First-principles data

TlBi2O4Cl [P4/mmm] by r2SCAN → cell volume V (Z = 1) 134.5 Å³
cubic sodium hexafluoroantimonate [#225] by SevenNet-0 (machine-learned potential) → unit-cell volume 602.5 Å³, number of formula units Z 4
tetragonal LaYPt<sub>4</sub>Pb<sub>4</sub> [#99] by PBE → unit cell volume (10 atoms) 254.1 Å³
tetragonal SmBi<sub>2</sub>O<sub>4</sub>I [#123] by PBE → cell volume 155.5 Å³, number of atoms in the cell 8
MgCaTe2 [P4/mmm] by PBEsol → unit cell volume 114.7 Å³, number of atoms in the cell 4, volume per atom 28.67 Å³
orthorhombic CoIn<sub>2</sub>Cu<sub>2</sub> [#69] by r2SCAN (remark: doubtful) → volume of the unit cell 327.0 Å³, number of formula units Z 4, volume per atom 16.35 Å³
hexagonal La<sub>2</sub>YScO<sub>6</sub> [#187] by r2SCAN+D3(BJ)-ATM → unit cell volume 195.7 Å³, number of formula units Z 1
tetragonal MoW<sub>2</sub>N<sub>3</sub> [#139] by r2SCAN+SOC → unit cell volume (12 atoms) 123.4 Å³
MgCd2Zn2S5 [Cm] by r2SCAN → unit cell volume (20 atoms) 446.9 Å³
orthorhombic La<sub>3</sub>Rh<sub>4</sub>Si<sub>4</sub> [#71] by r2SCAN → volume of the conventional unit cell 431.0 Å³, number of formula units Z 2
CeHfO4 [C2/c] by r2SCAN → cell volume 306.7 Å³, number of formula units Z 4
MnPt2Se6 [C2/m] by r2SCAN+rVV10 → unit cell volume 403.0 Å³, number of formula units Z 2
orthorhombic Na<sub>3</sub>AgO<sub>2</sub> [#72] by r2SCAN → volume of the unit cell (24 atoms) 346.6 Å³, volume per atom 14.44 Å³
orthorhombic Y<sub>2</sub>Pt<sub>3</sub>Ge<sub>5</sub> [#36] by r2SCAN → cell volume V (40 atoms) 732.4 Å³, volume per atom 18.31 Å³
rhombohedral strontium hexafluorotitanate [#166] by r2SCAN → unit cell volume (hexagonal axes) 309.9 Å³, number of atoms in the cell 24
monoclinic Mg<sub>5</sub>HgO<sub>6</sub> [#12] by HSE06 → volume of the unit cell 245.4 Å³, number of atoms in the cell 24
trigonal Li<sub>2</sub>BaS<sub>2</sub> [#164] by r2SCAN → cell volume V 113.8 Å³, number of formula units Z 1, volume per atom 22.77 Å³
orthorhombic CaMg<sub>14</sub>MnO<sub>16</sub> [#47] by r2SCAN+U → unit cell volume (32 atoms) 312.3 Å³, volume per atom 9.760 Å³
tetragonal CeIrAl<sub>4</sub>Ge<sub>2</sub> [#123] by PET-OMat-S (machine-learned potential) → cell volume (8 atoms) 150.7 Å³
defect chalcopyrite zinc indium selenide by PET-OMAD-S (machine-learned potential) → volume of the unit cell 370.3 Å³, number of formula units Z 2
tetragonal MnAgZn<sub>6</sub> [#123] by r2SCAN → unit cell volume (8 atoms) 114.9 Å³, volume per atom 14.36 Å³
hexagonal HfNbN<sub>2</sub> [#187] by SevenNet-0 (machine-learned potential) → unit cell volume 45.01 Å³, number of formula units Z 1
SnTiO4 [Cc] by r2SCAN → volume of the unit cell 573.4 Å³, number of atoms in the cell 24
tetragonal Mg<sub>2</sub>ZnBeTe<sub>4</sub> [#82] by r2SCAN → volume of the conventional unit cell (16 atoms) 470.2 Å³
triclinic HfZr<sub>2</sub>S<sub>2</sub>Te<sub>3</sub>Se [#1] by rVV10 → cell volume (18 atoms) 503.0 Å³
monoclinic Li<sub>2</sub>Y<sub>2</sub>FeS<sub>5</sub> [#11] by r2SCAN → unit cell volume (Z = 8) 1626 Å³, volume per atom 20.32 Å³
orthorhombic Au<sub>2</sub>In [#63] by PBEsol → unit cell volume 228.5 Å³, number of formula units Z 4
orthorhombic FeSb<sub>3</sub>O<sub>8</sub> [#38] by r2SCAN+U → cell volume 586.1 Å³, number of atoms in the cell 48
tetragonal ZrHfO<sub>4</sub> [#88] by PET-OMAD-S (machine-learned potential) → unit cell volume (24 atoms) 263.5 Å³, volume per atom 10.98 Å³
orthorhombic Th<sub>2</sub>SiGe [#26] by r2SCAN → cell volume V 201.2 Å³, number of atoms in the cell 8
Sc3BN4 [R-3m] by PBEsol → unit cell volume (hexagonal axes) 233.3 Å³, number of atoms in the cell 24
rhombohedral Sc<sub>5</sub>Al<sub>3</sub>N<sub>8</sub> [#166] by PET-MAD-S 1.6 (machine-learned potential) → unit cell volume (hexagonal axes) 486.3 Å³, number of formula units Z 3, volume per atom 10.13 Å³